DFT results

Task: estimate the r2SCAN with independent particles and HSE06's gap result for orthorhombic AlInO4Zn (Cmcm).
Answer: constringence 36.6, variation of the optical absorption onset with polarisation 0.79 eV, ε_∞ (IPA) 3.39, theoretical maximum solar cell efficiency for a film 500 nm thick 0.2 % and α(589 nm) 0.00 per μm

Task: estimate the r2SCAN with HSE06 band edges result for Li on the K site (Li_K) in orthorhombic AlK2LiP2 (Ibam) (in the growth environment that most promotes this defect).
Answer: formation energy ΔE_f with the Fermi level at the center of the bandgap 0.47 eV

Task: estimate the r²SCAN result for monoclinic CaMgO6Ti2 (C2/c).
Answer: electron effective mass along a direction 7° from [001] 8.7 m_0, electron eff. mass (7° off the (100) normal) 24 m_0 and effective mass of electrons along the crystallographic b axis 27 m_0

Q: What does r²SCAN give for tetragonal distrontium iridium tetroxide (I4/mmm)?
A: The calculated density is 7.39 g/cm^3, the energy above the convex hull of competing phases is 26 meV per atom, the energy of cohesion is 5.33 eV atom⁻¹ and the total density of states (TDOS) at E_F is 0.30 per eV per atom.

Task: estimate the r²SCAN result for tetragonal H2KPdRb (I4mm).
Answer: convex hull distance ΔE_hull 6 meV per atom, energy of cohesion 2.37 eV atom⁻¹ and calculated density 3.48 g/cm^3

Task: estimate the r²SCAN result for rhombohedral F6SnSr (R-3).
Answer: density-of-states mass of conduction electrons 0.72 m_0, effective density of states for electrons at T = 300 K 1.5e+19 cm⁻³, spacing of the two lowest CBs 3.70 eV, effective mass (holes) 17 m_0, density-of-states mass m_d* for holes 30 m_0 and valence band effective density of states N_v at 300 K 4.1e+21 cm⁻³

Task: estimate the HSE06+SOC result for orthorhombic calcium magnesium silicide (Pnma).
Answer: intrinsic σ/τ along c at 600 K 0.35 ×10¹⁸ per Ω m s and intrinsic σ/τ along c at 900 K 1.7 ×10¹⁸ per Ω m s

Task: estimate the HSE result for a random mixed crystal of V0.625Sn0.375O2 (Cmmm) (remark: The cell didn't keep the structure that is given, since the atoms of one kind of site moved 0.21 Å together, so its values are those of a distorted form).
Answer: computed VBM–CBM gap 2.31 eV

Q: What does r²SCAN give for monoclinic O11Te4Y2 (C2/c) (T = 300 K)?
A: The median group velocity of heat-carrying phonons along the direction of lowest thermal conductivity is 1.6 km/s and the median phonon scattering time for heat-carrying modes in the direction of poorest heat conduction is 13 ps.

Q: What does r2SCAN and HSE06 give for hexagonal FeInLa3S7 (P6_3)?
A: The C11 is 94.4 GPa, the C12 is 37.8 GPa, the C13 is 41.9 GPa, the C33 is 71.1 GPa and the C44 is 27.7 GPa.

Task: estimate the r2SCAN with HSE06 band edges result for orthorhombic SrSnO3 (Pnma).
Answer: Fermi-level limit for hole doping measured upward from the top of the valence band 0.82 eV and n-type Fermi-level limit below the conduction band edge -1.03 eV

Task: estimate the LDA result for tetragonal CoNiPt4 (P4/nmm).
Answer: electronic DOS in a window of about ±0.4 eV centered on the Fermi energy 1.355 states/eV per atom, spin polarization near the Fermi level -26.87 % and maximum site-projected spin moment 1.875 Bohr magnetons

Q: What does r²SCAN give for hexagonal Cu3SSe (P6_3mc)?
A: The Im ε_inter at ħω = 3 eV is 4.6 and the Im ε_inter at ħω = 5 eV is 6.6.

Q: What does r²SCAN give for Hf2In5 (P4/mbm)?
A: The mean Bader atomic volume of hafnium is 17.6 Å³ and the mean Bader atomic volume of indium is 25.5 Å³.

Task: estimate the DD-RSH-CAM result for a N dopant on an O site (N_O) in tetragonal Ba2HfO6Ti (P4mm) (1b position, fractional coordinates 0.5, 0.5, 0.96) (remark: further charges may be stable).
Answer: ε(2+/3+) − E_v 1.95 eV, E_c − ε(2+/3+) 3.27 eV, ε(-/2+) − E_v 2.39 eV and E_c − ε(-/2+) 2.84 eV

Q: What does r2SCAN+U give for monoclinic Cr2O7Ti2 (C2/m)?
A: The energy separation to the next valence band of the same spin is 0.10 eV.